With DFT (r2SCAN), we obtain for OsRuCsO6 (space group Imma, orthorhombic) a sizes of spin moments (with spin-orbit coupling, Ru) of 1.13 μB and a sizes of spin moments (with spin-orbit coupling, Os) of 0.43 μB. With r2SCAN+U, we obtain for ZnCrSnF6 (space group Cc) a sizes of spin moments (with spin-orbit coupling, Cr) of 3.06 μB and a net spin moment (with spin-orbit coupling) of 4.00 μB per formula unit. Calculations on Co5ZrHf4 (space group P4/mmm, tetragonal) with DFT (r2SCAN) yield a sizes of spin moments (with spin-orbit coupling, Hf) of 0.18 μB, a sizes of spin moments (with spin-orbit coupling, Zr) of 0.19 μB, a sizes of spin moments (with spin-orbit coupling, Co) of 1.45 μB and a net spin moment (with spin-orbit coupling) of 4.93 μB per formula unit. With DFT (r2SCAN), we obtain for AcCmV2O8 (space group I-4m2, tetragonal) a sizes of spin moments (with spin-orbit coupling, Cm) of 6.34 μB and a net spin moment (with spin-orbit coupling) of 6.83 μB per formula unit. Calculations on IrK3O4 (space group I4/mmm, tetragonal) with DFT (r2SCAN) yield a sizes of spin moments (with spin-orbit coupling, Ir) of 0.62 μB, a sizes of spin moments (with spin-orbit coupling, O) of 0.21 μB and a net spin moment (with spin-orbit coupling) of 1.88 μB per formula unit. With r2SCAN+U+rVV10, we obtain for CrIn2TlCl6 (space group P21/c, monoclinic) a sizes of spin moments (with spin-orbit coupling, Cr) of 2.74 μB and a net spin moment (with spin-orbit coupling) of 3.00 μB per formula unit. Calculations on NiCuTe3 (space group Cmc21, orthorhombic) with DFT (r2SCAN) yield a sizes of spin moments (with spin-orbit coupling, Ni) of 0.57 μB. Calculations on V5WCr4 (space group P4/mmm) with DFT (r2SCAN) yield a sizes of spin moments (with spin-orbit coupling, Cr) of 1.67 μB. Calculations on Ir3Co7 (space group Amm2, orthorhombic) with DFT (r2SCAN) yield a sizes of spin moments (with spin-orbit coupling, Co) of 2.01 μB and a net spin moment (with spin-orbit coupling) of 14.97 μB per formula unit. With r2SCAN+U+rVV10, we obtain for V2TlBr6 (space group C2/m, monoclinic) a sizes of spin moments (with spin-orbit coupling, V) of 2.27 μB and a net spin moment (with spin-orbit coupling) of 5.00 μB per formula unit. With DFT (r2SCAN), we obtain for Fe3CrTa2 (space group R-3m, rhombohedral) a sizes of spin moments (with spin-orbit coupling, Cr) of 0.51 μB and a sizes of spin moments (with spin-orbit coupling, Fe) of 2.29 μB. With r2SCAN+rVV10, we obtain for ULi2K2Te4 (space group C2/m, monoclinic) a sizes of spin moments (with spin-orbit coupling, U) of 2.00 μB. With DFT (r2SCAN), we obtain for Co8Nb3Hf (space group P3m1, trigonal) a sizes of spin moments (with spin-orbit coupling, Hf) of 0.27 μB and a net spin moment (with spin-orbit coupling) of 11.93 μB per formula unit. With r2SCAN+rVV10, we obtain for C16H34Cu2N8O2PtS4 (space group P-1, triclinic) a sizes of spin moments (with spin-orbit coupling, Cu) of 0.64 μB and a net spin moment (with spin-orbit coupling) of 2.00 μB per formula unit. With DFT (r2SCAN), we obtain for Au6Cu5Fe (space group Immm, orthorhombic) a sizes of spin moments (with spin-orbit coupling, Fe) of 3.26 μB. With r2SCAN+U, we obtain for PuPO4 (space group P21/c) a sizes of spin moments (with spin-orbit coupling, Pu) of 4.35 μB.